At the DFT-PBE level, Ge1 O4 Ti1 [No. 65] shows a cell volume of 124.3 Å³ and a number of atoms in the cell of 12.
At the MS2 level, perovskite KZnF3 shows a unit cell volume (Z = 1) of 67.17 Å³.
According to r2SCAN+U, Cr1 Fe2 O12 V3 [No. 2] has a volume of the conventional unit cell of 460.4 Å³ and a number of formula units Z of 2.
At the DFT-HSE06 level, wurtzite InAs [No. 186] shows a volume of the conventional unit cell of 114.0 Å³ and a number of formula units Z of 2.
At the DFT-PBE level, Co2 Ni1 Si3 Ta3 [No. 156] shows a unit cell volume (9 atoms) of 136.8 Å³.
At the DFT-r2SCAN level, Ag1 Cl4 Li3 [No. 121] shows a volume of the unit cell of 349.3 Å³ and a number of atoms in the cell of 16.
According to MACE-MPA-0+D3(BJ) (machine-learned potential), B2 Ba1 Bi2 O7 [No. 155] has a volume of the unit cell (hexagonal axes, Z = 3) of 528.9 Å³.
According to DFT-r2SCAN, KIBr [Cm] has a conventional cell volume of 1024 Å³, a number of formula units Z of 8 and a volume per atom of 42.65 Å³.
At the DFT-r2SCAN level, Au1 Ge1 Te3 Tl1 [No. 97] shows a cell volume V of 1601 Å³, a number of atoms in the cell of 48 and a volume per atom of 33.36 Å³.
According to DFT (LDA), MnNiS2 [P4/mmm] has a unit-cell volume (4 atoms) of 52.32 Å³ and a volume per atom of 13.08 Å³.
According to r2SCAN+D3(BJ), Hf1 Se2 Sn1 Te2 [No. 12] has a unit-cell volume (12 atoms) of 340.3 Å³.
At the DFT-PBEsol level, Si1 Ti2 V1 [No. 123] shows a volume of the conventional unit cell of 56.85 Å³ and a number of formula units Z of 1.